First-principles data

DFT-r2SCAN predicts that Ga$_{3}$As$_{2}$Sb (space group P3m1) has a cell volume V (6 atoms) of 148.6 Å³. DFT-r2SCAN gives Ni$_{4}$Pt$_{4}$Cu (space group I4/mmm) a cell volume V of 235.8 Å³, a number of atoms in the cell of 18 and a volume per atom of 13.10 Å³. DFT-PBEsol predicts that Hf5In3 (space group Cmmm) has a cell volume V (16 atoms) of 336.4 Å³. SevenNet-0 (machine-learned potential) predicts that CrFeAs (space group P$\bar{6}$2m) (remark: not the ground state) has a cell volume V of 117.4 Å³ and a number of formula units Z of 3.